1. hexagonal barium difluoride: PBE magnetic moment 0.00 μB per formula unit
2. Bi2Sb2Te3 (R-3m): rev-vdW-DF2 total spin moment 0.00 μB/formula unit
3. Zr6NiGa2 (P-62m): r2SCAN+rVV10 (remark: the magnetic order is undecided) net moment per formula unit 0.65 μB
4. Zn7Sb2O12 (C2/c): r2SCAN total magnetization per formula unit 0.00 Bohr magnetons
5. Mn3Zn2Ge5 (Cmcm): r2SCAN (remark: the magnetic order is undecided) total magnetization per formula unit 6.66 Bohr magnetons
6. Sr7CaN3 (P3m1): r2SCAN+rVV10 total magnetic moment per formula unit 0.54 μB
7. HfZrRu4Si2 (P4/mmm): r2SCAN net magnetic moment 0.00 μB/formula unit
8. ScGa3N4 (Cm): r2SCAN total magnetization per formula unit 0.00 Bohr magnetons